Calculated properties

Formula	Symmetry	Functional	Result
Cs2SnS3	Cmcm	r2SCAN+rVV10	unit cell volume 797.8 Å³; number of formula units Z 4; volume per atom 33.24 Å³
SrCaZn	P4/nmm	DFT (r2SCAN)	cell volume V 202.1 Å³; number of formula units Z 2
AlAs	-	PET-OMAD-S (machine-learned potential)	cell volume (Z = 4) 183.2 Å³
ZrSiGe2	R3m	PET-OMat-S (machine-learned potential)	unit cell volume (hexagonal axes) 299.3 Å³; number of atoms in the cell 12; volume per atom 24.94 Å³
Cu5Zn4Sn	P4/mmm	PET-OMAD-S (machine-learned potential)	volume of the conventional unit cell (10 atoms) 134.1 Å³; volume per atom 13.41 Å³
Sr2Mg2Ga	C2/c	DFT (r2SCAN)	volume of the conventional unit cell 619.4 Å³; number of formula units Z 4
AgAu	I41/amd	DFT (r2SCAN)	cell volume V 139.2 Å³; number of atoms in the cell 8
Ta3Nb2CrC6	P3m1	DFT (PBEsol)	unit-cell volume (Z = 1) 127.0 Å³
InAlPSb	Pmm2	PET-OMat-S (machine-learned potential)	unit cell volume 112.0 Å³; number of formula units Z 1
hexagonal Pd2Ge	P-62m	PET-MAD-S 1.6 (machine-learned potential)	volume of the unit cell (9 atoms) 135.5 Å³
CaFe3Ga2	P6/mmm	DFT (r2SCAN)	unit-cell volume 94.80 Å³; number of formula units Z 1; volume per atom 15.80 Å³
YFBr2	Immm	rVV10	conventional cell volume 227.0 Å³; number of atoms in the cell 8; volume per atom 28.38 Å³
In5AlP5Sb	Pmm2	GFN1-xTB (tight binding)	unit cell volume 317.6 Å³; number of atoms in the cell 12; volume per atom 26.47 Å³
Mg2HfB6	P6/mmm	DFT (r2SCAN)	volume of the conventional unit cell 174.6 Å³; number of atoms in the cell 18
HfSi3C4	P-4m2	DFT (PBEsol)	cell volume V (Z = 1) 92.83 Å³
In5GaSb6	P3m1	PET-OMAD-S+D3(BJ) (machine-learned potential)	unit cell volume (12 atoms) 388.3 Å³